| compound | symmetry | theory | result |
|---|---|---|---|
| Cu2HgIn2S5 | Cm | HSE06 | conventional cell volume 447.6 Å³; number of formula units Z 2 |
| HfTa3Al2C2 | P3m1 | r2SCAN | volume of the unit cell 118.0 Å³; number of atoms in the cell 8 |
| Na3Cl2Br | No. 139 | PBEsol | cell volume V 279.5 Å³; number of formula units Z 2 |
| LaPt2B | No. 180 | r2SCAN | volume of the conventional unit cell 213.0 Å³; number of formula units Z 3; volume per atom 17.75 Å³ |
| Sn4S3O3 | No. 8 | r²SCAN+rVV10 | volume of the unit cell (20 atoms) 417.2 Å³ |
| CdSb | No. 14 | r2SCAN | unit cell volume (Z = 4) 250.3 Å³ |
| In2SbBi | No. 122 | PBEsol | volume of the conventional unit cell (Z = 4) 580.2 Å³ |
| SrY5Mg6 | No. 71 | r2SCAN | volume of the unit cell 696.2 Å³; number of atoms in the cell 24 |
| VOF3 | No. 14 | r²SCAN+rVV10 | unit-cell volume 253.2 Å³; number of formula units Z 4; volume per atom 12.66 Å³ |
| Mg3RuPd2Sn3 | P-62m | PBEsol | unit cell volume (9 atoms) 164.6 Å³ |
| Y2Pd5Ge2 | No. 123 | LDA | cell volume V 151.1 Å³; number of formula units Z 1 |
| SiGe | P63/mmc | GFN1-xTB (tight binding) | unit cell volume 74.32 Å³; number of atoms in the cell 4; volume per atom 18.58 Å³ |
| TiRuS3 | No. 2 | r²SCAN+rVV10 | cell volume V (Z = 4) 334.0 Å³; volume per atom 16.70 Å³ |
| Ba3Bi2O6 | No. 139 | r²SCAN+rVV10 | cell volume (Z = 2) 418.9 Å³ |
| FeIr2Co | No. 59 | SevenNet-0 (machine-learned potential) | unit cell volume (Z = 2) 102.2 Å³ |
| Ba4SrN2S2 | No. 12 | SevenNet-0+D3(BJ) (machine-learned potential) | volume of the conventional unit cell (Z = 2) 528.9 Å³ |
| Sr8S2Te5Se | No. 71 | HSE06 | volume of the conventional unit cell 1096 Å³; number of formula units Z 2 |
| Ba4Ti3O10 | No. 42 | r²SCAN+rVV10 | volume of the unit cell (68 atoms) 937.7 Å³ |
| Ga4BSb5 | No. 44 | r2SCAN | volume of the conventional unit cell (20 atoms) 528.4 Å³ |
| VMnFe2 | No. 216 | r2SCAN | cell volume 196.8 Å³; number of atoms in the cell 16 |
| Pd2AlGa | P4/mmm | HSE12 | unit cell volume 57.23 Å³; number of atoms in the cell 4 |
| NdAuAl | No. 189 | PET-OMat-S (machine-learned potential) | unit cell volume (9 atoms) 203.9 Å³ |
| LaY3Co4 | No. 44 | PBEsol | unit cell volume 321.9 Å³; number of formula units Z 2; volume per atom 20.12 Å³ |
| CsLi2As | I41/amd | r2SCAN | cell volume V 596.2 Å³; number of atoms in the cell 16; volume per atom 37.26 Å³ |